Calculated properties

Ba₂H₂Po (I4/mmm) was studied in r2SCAN+rVV10, where its energy of formation equals -1.16 eV/atom.
SrCoIrSi2 (I-4m2) was studied in r2SCAN, where its energy of formation equals -0.70 eV/atom.
Within BLYP, Mg3Zr (Cmmm) is found to have an energy of formation of 0.03 eV/atom.
Ge₆SnS₃Se₄ (Cm) was studied in PBEsol, where its energy of formation equals -0.27 eV/atom.
Ca₂MgCdO₄ (Cmmm) was studied in r2SCAN, where its energy of formation equals -2.60 eV/atom.
Within r2SCAN, Li₃Ce₂TiSe₆ (C2/m) is found to have an energy of formation of -1.72 eV/atom.
Cs₂LaPu₃O₁₂ (C2/m) was studied in r2SCAN, where its energy of formation equals -2.74 eV/atom.
Within r2SCAN, YBiCu₂O₄ (P6̄m2) ((2,2) superlattice) is found to have an energy of formation of -1.77 eV/atom.
Within r2SCAN, Fe₃Co₇ (C2/m) is found to have an energy of formation of -0.12 eV/atom.
Within PET-OMat-S (machine-learned potential), CoNiGeSi (Pmn2₁) is found to have an energy of formation of -0.37 eV/atom.
BaCaAg2AsP (C2/m) was studied in PBEsol, where its energy of formation equals -0.79 eV/atom.
Within HSE06, Ru₃MoN₂ (P3m1) is found to have an energy of formation of 0.44 eV/atom.
BaPd₄Sb₄ (I4/m) was studied in r2SCAN, where its energy of formation equals -0.57 eV/atom.
Within r2SCAN+rVV10, Fe₂VS₃ (P2₁/m) is found to have an energy of formation of -0.73 eV/atom.
Mg₂Zn₂Se₃Te (Cm) was studied in r2SCAN, where its energy of formation equals -1.01 eV/atom.
Within r2SCAN, WFe5 (P4/mmm) is found to have an energy of formation of 0.07 eV/atom.
Hf₂GeO₆ (C2/c) was studied in r2SCAN, where its energy of formation equals -3.12 eV/atom.
Within r2SCAN+rVV10, CsRb₂LaBr₆ (P2₁/c) is found to have an energy of formation of -2.11 eV/atom.
LaPd₄In₂ (I4/mmm) was studied in r2SCAN, where its energy of formation equals -0.76 eV/atom.
K₃NaNb₄O₁₂ (Im3̄m) was studied in r2SCAN+rVV10, where its energy of formation equals -2.86 eV/atom.
PtAg₆Au₅ (Immm) was studied in r2SCAN, where its energy of formation equals -0.07 eV/atom.
Y₂NiSnO₆ (P4/mmm) was studied in revTPSS (remark: doubtful: it includes the strain energy of another functional's geometry), where its energy of formation equals -2.08 eV/atom.
Within vdW-DF-C09, Ti4NbMo3C4 (R3m) (remark: doubtful: it includes the strain energy of another functional's geometry) is found to have an energy of formation of -0.49 eV/atom.
Experiment gives TaN (hexagonal) a formation enthalpy of -251 kJ/mol (298 K). Within r2SCAN, tantalum(III) nitride (C2/m) (nonmagnetic calculation) is found to have an energy of formation of -1.22 eV/atom.
Tl₄InF₅ (I4) was studied in r2SCAN, where its energy of formation equals -1.84 eV/atom.
Within r2SCAN+rVV10, LiCa2BiSe4 (P2/m) is found to have an energy of formation of -1.53 eV/atom.
Within r2SCAN+U, CsCu6F18 (P2/m) is found to have an energy of formation of -1.74 eV/atom.
BaSn₂S₃ (C2/c) was studied in r2SCAN, where its energy of formation equals -1.14 eV/atom.
Within r2SCAN, Zr₄TiZn₅ (P4/mmm) is found to have an energy of formation of -0.30 eV/atom.
Within r2SCAN, Co₈Ir₁₅Zn₉ (P3m1) is found to have an energy of formation of -0.09 eV/atom.
Within HSE06, CaPtO₃ (Cmcm) is found to have an energy of formation of -1.62 eV/atom.
Sc₂FeCoGa₄ (Pm) was studied in r2SCAN, where its energy of formation equals -0.45 eV/atom.